DFT results

Task: estimate the Stillinger-Weber (force field) result for CdZn$_5$S$_3$Te$_3$ (P3m1).
Answer: unit cell volume 297.0 Å³, number of formula units Z 1 and volume per atom 24.75 Å³

Task: estimate the PBEsol result for CuNi$_2$AuIn$_2$ (Cmmm).
Answer: unit cell volume 200.6 Å³ and number of atoms in the cell 12

Q: What does r2SCAN+D3 give for MgHfS$_3$ (R$\bar{3}$)?
A: The unit cell volume (hexagonal axes, 30 atoms) is 615.3 Å³.

Task: estimate the PET-OMat-S (machine-learned potential) result for double perovskite Ba$_2$ScNbO$_6$.
Answer: unit cell volume 578.7 Å³ and number of formula units Z 4

Q: What does r2SCAN give for Sc$_5$PBi$_4$ (Immm)?
A: The unit cell volume (20 atoms) is 508.8 Å³.

Q: What does r2SCAN give for CrNb$_4$S$_8$ (P6$_3$/mmc)?
A: The unit cell volume (26 atoms) is 468.0 Å³.

Q: What does r2SCAN+D4 give for zircon-type DyVO$_4$?
A: The unit cell volume is 315.8 Å³, the number of formula units Z is 4 and the volume per atom is 13.16 Å³.

Q: What does PBE give for LiNbO$_2$ (P6$_3$/mmc)?
A: The unit cell volume (Z = 2) is 77.76 Å³.

Q: What does MACE-MPA-0 (machine-learned potential) give for Ta$_3$SnTe$_6$ (P6$_3$/mcm)?
A: The unit cell volume (20 atoms) is 592.9 Å³.

Task: estimate the MACE-MPA-0 (machine-learned potential) result for InScAl$_2$O$_6$ (P2$_1$/c).
Answer: unit cell volume 224.3 Å³, number of formula units Z 2 and volume per atom 11.21 Å³

Q: What does PBE give for Li$_5$Cu$_2$Al (R$\bar{3}$m)?
A: The unit cell volume (hexagonal axes) is 358.8 Å³, the number of formula units Z is 3 and the volume per atom is 14.95 Å³.

Task: estimate the r2SCAN result for MoSi2-type OsAl$_2$.
Answer: unit cell volume 82.80 Å³ and number of formula units Z 2

Task: estimate the r2SCAN result for ScHfRu (Amm2).
Answer: unit cell volume (12 atoms) 225.1 Å³ and volume per atom 18.76 Å³

Q: What does MACE-MPA-0 (machine-learned potential) give for Co$_5$Cu$_2$Ag$_7$ (P4/mmm)?
A: The unit cell volume is 206.1 Å³ and the number of formula units Z is 1.

Task: estimate the r2SCAN result for V5P3 (P63/mcm).
Answer: unit cell volume (Z = 2) 198.7 Å³

Task: estimate the PBEsol result for ScZr2N (Cmmm).
Answer: unit cell volume (8 atoms) 141.7 Å³ and volume per atom 17.71 Å³

Task: estimate the r2SCANh result for Li$_2$BeCl$_4$ (I$\bar{4}$2m).
Answer: unit cell volume (14 atoms) 303.2 Å³

Task: estimate the PBEsol result for Ti$_4$O$_2$PSe (P$\bar{6}$m2).
Answer: unit cell volume 99.45 Å³ and number of formula units Z 1

Q: What does r2SCAN give for TaNi (Cmcm)?
A: The unit cell volume is 114.2 Å³, the number of formula units Z is 4 and the volume per atom is 14.28 Å³.

Q: What does vdW-DF give for ordered Cd$_{0.75}$Zn$_{0.25}$S$_{0.5}$Se$_{0.5}$ (P3m1)?
A: The unit cell volume is 218.6 Å³ and the number of atoms in the cell is 8.

Q: What does r2SCAN give for WNiSi (Pnma)?
A: The unit cell volume is 150.4 Å³ and the number of formula units Z is 4.

Task: estimate the PBEsol result for HfTiCN (R$\bar{3}$m).
Answer: unit cell volume (hexagonal axes, 24 atoms) 258.2 Å³ and volume per atom 10.76 Å³

Q: What does PBEsol give for ordered PbZr$_{0.5}$Ti$_{0.5}$O$_3$ (Fm$\bar{3}$m)?
A: The unit cell volume is 521.5 Å³ and the number of atoms in the cell is 40.

Task: estimate the r2SCAN+rVV10 result for Rb$_3$UPu$_2$S$_6$ (C2/m).
Answer: unit cell volume (24 atoms) 682.1 Å³

Task: estimate the r2SCAN+rVV10 result for ScZrSb (I4/mmm).
Answer: unit cell volume (12 atoms) 273.7 Å³ and volume per atom 22.81 Å³

Q: What does PET-OMAD-S (machine-learned potential) give for ordered CoGe$_{0.25}$Si$_{0.75}$ (R3)?
A: The unit cell volume (hexagonal axes, 24 atoms) is 260.9 Å³.

Q: What does r2SCAN give for Li$_{11}$BiO$_8$ (P$\bar{3}$m1)?
A: The unit cell volume (20 atoms) is 178.6 Å³.

Task: estimate the r2SCAN result for Fr3RbBrCl3 (Amm2).
Answer: unit cell volume 714.8 Å³, number of formula units Z 2 and volume per atom 44.68 Å³

Q: What does PBE give for ordered In$_{0.5}$Ga$_{0.5}$N (Cm)?
A: The unit cell volume is 331.3 Å³ and the number of atoms in the cell is 24.

Task: estimate the r2SCAN result for Y$_3$As$_2$Te (C2/m).
Answer: unit cell volume (Z = 4) 627.6 Å³

Q: What does revTPSS give for Ca$_3$SbBrCl$_2$ (P4/mmm)?
A: The unit cell volume is 217.4 Å³ and the number of formula units Z is 1.

Task: estimate the r2SCAN result for Ti4CuBi2 (I4/mcm).
Answer: unit cell volume (28 atoms) 557.2 Å³